crystal & symmetry & method & density of states N(E) averaged over approximately EF ± 0.2 eV [states/eV per atom] \\
\hline
TiAl & Pnma & DFT-PBE & 0.626 \\